Q: What does r2SCAN give for hexagonal Nb4SnSiC2 [P-6m2, No. 187]?
A: The distance to the convex hull is 85 meV/atom, the cohesive energy is 6.65 eV/atom, the density of states at the Fermi level is 0.51 per eV per atom, the γ_band is 9.68 mJ/(mol K²), the ρ is 7.56 g/cc and the SOC-corrected formation energy is -0.543 eV/atom.

Task: estimate the r2SCAN result for rhombohedral potassium hexahydroxoplumbate(IV) (K2Pb(OH)6) [R-3, No. 148].
Answer: phonon entropy S_ph(50 K) 28 J/(mol K), phonon entropy S_ph(100 K) 86 J/(mol K), phonon entropy S_ph(200 K) 190 J/(mol K), phonon entropy S_ph(298 K) 272 J/(mol K), phonon entropy S_ph(600 K) 453 J/(mol K) and phonon entropy S_ph(1000 K) 608 J/(mol K)

Q: What does PBEsol+DMFT give for tetragonal Lu2Pd2PBiO2 [P4mm, No. 99] (using the La2Pd2PBiO2 cell parameters)?
A: The Sommerfeld coefficient γ is 13.960 mJ/(mol K²).

Task: estimate the a learned potential, harmonic, on a structure that the potential relaxed and DFT didn't result for tetragonal La3SiTe2 [I4/mmm, No. 139].
Answer: edge ratio ν_high/ν_low of the lowest-lying vibrational band gap predicted by an ML potential (1 for a gapless spectrum) 1.13, E_ZP (ML potential) 23.3 meV/atom and vibrational entropy at 298 K from a machine-learning potential 243.6 J/(mol K)

Q: What does r2SCAN give for Rb4H3Cl [Pm-3m]?
A: The direction-averaged CLTE at room temperature is 34.04 ×10⁻⁶ K⁻¹, the Grüneisen γ(300 K) is 1.221, the constant-pressure heat capacity at room temperature is 178.80 J/(mol K) and the entropy at 298.15 K is 297.20 J/(mol K).

Task: estimate the PBEsol+DMFT result for CoAg7 [Fm-3m] (remark: not the ground state).
Answer: Sommerfeld coefficient γ 5.800 mJ/(mol K²)

Task: estimate the r2SCAN result for tetragonal PdPtCu6 [P4/mmm, No. 123].
Answer: distance to the convex hull 3 meV/atom, cohesive energy 4.27 eV/atom, density of states at the Fermi level 0.38 per eV per atom, γ_band 7.20 mJ/(mol K²), ρ 11.39 g/cc and SOC-corrected formation energy -0.121 eV/atom

Task: estimate the r2SCAN+rVV10 result for monoclinic Ta2Te2Se [C2/m, No. 12].
Answer: distance to the convex hull 0.0 meV/atom, cohesive energy 5.46 eV/atom, density of states at the Fermi level 0.29 per eV per atom, γ_band 3.40 mJ/(mol K²), ρ 9.28 g/cc and SOC-corrected formation energy -0.580 eV/atom

Task: estimate the PBEsol+DMFT result for cubic MgNiH3 [Pm-3m, No. 221].
Answer: Sommerfeld coefficient γ 1.510 mJ/(mol K²)

In the lab, Al2Mo3O12 (P21/c) shows a standard entropy of 286.6 J/(mol K).
Task: estimate the r2SCAN, harmonic result for orthorhombic aluminum molybdate (Al2Mo3O12).
Answer: edge wavenumber ratio ν_high/ν_low for the first gap in the r2SCAN lattice vibration spectrum (1 in the absence of a gap) 1.02, ZPVE (r²SCAN) 79.8 meV/atom and phonon entropy at 298 K calculated with r2SCAN 314 J/(mol K)

Task: estimate the PBEsol+DMFT result for LaPdAl [P-6m2].
Answer: Sommerfeld coefficient γ 5.322 mJ/(mol K²)

Task: estimate the r2SCAN result for Mg6Ga5N [R-3c].
Answer: distance to the convex hull 62 meV/atom, cohesive energy 2.70 eV/atom, density of states at the Fermi level 0.23 per eV per atom, γ_band 6.5 mJ/(mol K²) and ρ 3.93 g/cc

In the lab, unstrained Ti2AlN (MAX phase, P63/mmc) shows a Sommerfeld coefficient of 5.92 mJ/(mol K²) (low-temperature heat capacity).
Task: estimate the PBEsol+DMFT result for hexagonal Ti2AlN [P6_3/mmc, No. 194] ((0001) in-plane biaxial strain of +0.5%).
Answer: Sommerfeld coefficient γ 5.312 mJ/(mol K²)

Task: estimate the r2SCAN result for cubic Nb6WGa [Pm-3, No. 200].
Answer: distance to the convex hull 9 meV/atom, cohesive energy 6.32 eV/atom, density of states at the Fermi level 0.66 per eV per atom, γ_band 12.56 mJ/(mol K²), ρ 9.66 g/cc and SOC-corrected formation energy -0.144 eV/atom

Q: What does r2SCAN give for LaAu2Si [Cmcm]?
A: The distance to the convex hull is 119 meV/atom, the cohesive energy is 4.54 eV/atom, the density of states at the Fermi level is 0.49 per eV per atom, the γ_band is 4.60 mJ/(mol K²), the ρ is 11.13 g/cc and the SOC-corrected formation energy is -0.697 eV/atom.

Task: estimate the r2SCAN result for monoclinic Y4As2PS [P2/m, No. 10].
Answer: distance to the convex hull 10 meV/atom, cohesive energy 5.56 eV/atom, density of states at the Fermi level 0.20 per eV per atom, γ_band 3.84 mJ/(mol K²) and ρ 5.05 g/cc

Q: What does PBEsol+DMFT give for Nb3Mn8Zn [P3m1]?
A: The Sommerfeld coefficient γ is 33.72 mJ/(mol K²).

Q: What does r2SCAN give for Pd2RhSe4 [P-1]?
A: The distance to the convex hull is 81 meV/atom, the cohesive energy is 3.76 eV/atom, the density of states at the Fermi level is 0.50 per eV per atom, the γ_band is 8.19 mJ/(mol K²) and the ρ is 7.70 g/cc.

Q: What does r2SCAN give for Na4Ga3Si3O12Cl [P-43n]?
A: The molar heat capacity at constant volume at 50 K is 76 J/(mol K), the molar heat capacity at constant volume at 100 K is 191 J/(mol K), the molar heat capacity at constant volume at 200 K is 331 J/(mol K), the molar heat capacity at constant volume at 298 K is 412 J/(mol K), the molar heat capacity at constant volume at 600 K is 513 J/(mol K) and the molar heat capacity at constant volume at 1000 K is 550 J/(mol K).

Task: estimate the PET-MAD, harmonic, on a structure that the potential relaxed and DFT didn't result for orthorhombic AlHfVO6 [Pna2_1, No. 33].
Answer: edge ratio ν_high/ν_low of the lowest-lying vibrational band gap predicted by an ML potential (1 for a gapless spectrum) 1.02, E_ZP (ML potential) 78.9 meV/atom and vibrational entropy at 298 K from a machine-learning potential 134.1 J/(mol K)

Task: estimate the r2SCAN result for monoclinic Sc3CoSn3 [C2/m, No. 12].
Answer: distance to the convex hull 67 meV/atom, cohesive energy 4.33 eV/atom, density of states at the Fermi level 0.63 per eV per atom, γ_band 10.36 mJ/(mol K²), ρ 6.09 g/cc and SOC-corrected formation energy -0.535 eV/atom

Q: What does PBEsol+DMFT give for cubic TaCo2 [Fd-3m, No. 227] ([111] axis strained by -4.5%, remaining dimensions unchanged)?
A: The Sommerfeld coefficient γ is 16.443 mJ/(mol K²).

Q: What does r2SCAN give for ZrPd7 [Fm-3m]?
A: The distance to the convex hull is 56 meV/atom, the cohesive energy is 4.73 eV/atom, the density of states at the Fermi level is 0.62 per eV per atom, the γ_band is 11.76 mJ/(mol K²) and the ρ is 11.22 g/cc.

Q: What does r2SCAN give for Cu2AlSe2S [Cc]?
A: The molar heat capacity at constant volume at 50 K is 41.4 J/(mol K), the molar heat capacity at constant volume at 100 K is 85.8 J/(mol K), the molar heat capacity at constant volume at 200 K is 124.2 J/(mol K), the molar heat capacity at constant volume at 298 K is 136.8 J/(mol K), the molar heat capacity at constant volume at 600 K is 146.4 J/(mol K) and the molar heat capacity at constant volume at 1000 K is 148.2 J/(mol K).

Task: estimate the r2SCAN result for Co9Hf amorphous alloy (remark: a learned potential made the glass; some cells are partly ordered).
Answer: vibrational entropy S_vib at room temperature 3.76 k_B per atom and zero-point energy per atom 34.5 meV/atom

Q: What does r2SCAN give for tetragonal CaMg2Cu [P4/nmm, No. 129]?
A: The distance to the convex hull is 72 meV/atom, the cohesive energy is 2.41 eV/atom, the density of states at the Fermi level is 0.53 per eV per atom, the γ_band is 4.96 mJ/(mol K²) and the ρ is 2.71 g/cc.

Q: What does r2SCAN, quasi-harmonic to first order, at constant pressure, with the electrons' part, if any give for tetragonal Mn2TiO6 [P4_2/mnm, No. 136]?
A: The constant-pressure heat capacity C_p at room temperature computed with the r2SCAN functional is 162.0 J/(mol K).

Task: estimate the r2SCAN result for tetragonal Ti2Ag5 [I4/mmm, No. 139].
Answer: distance to the convex hull 4 meV/atom, cohesive energy 3.41 eV/atom, density of states at the Fermi level 0.31 per eV per atom, γ_band 5.04 mJ/(mol K²) and ρ 8.77 g/cc

Task: estimate the PBEsol+DMFT result for tetragonal Ta5Cr [P4/mmm, No. 123].
Answer: Sommerfeld coefficient γ 20.226 mJ/(mol K²)

Task: estimate the r2SCAN result for SrIrPdIn2 [P4/nmm].
Answer: distance to the convex hull 39 meV/atom, cohesive energy 4.09 eV/atom, density of states at the Fermi level 0.49 per eV per atom, γ_band 5.80 mJ/(mol K²), ρ 8.92 g/cc and SOC-corrected formation energy -0.519 eV/atom

Q: What does r2SCAN give for tetragonal MgGaSn2 [P4/mmm, No. 123]?
A: The distance to the convex hull is 182 meV/atom, the cohesive energy is 2.69 eV/atom, the density of states at the Fermi level is 0.39 per eV per atom, the γ_band is 3.68 mJ/(mol K²), the ρ is 5.90 g/cc and the SOC-corrected formation energy is 0.078 eV/atom.

Task: estimate the r2SCAN result for tetragonal Hf10FeSnSb4 [I422, No. 97].
Answer: distance to the convex hull 3 meV/atom, cohesive energy 5.59 eV/atom, density of states at the Fermi level 0.63 per eV per atom, γ_band 23.8 mJ/(mol K²), ρ 12.11 g/cc and SOC-corrected formation energy -0.488 eV/atom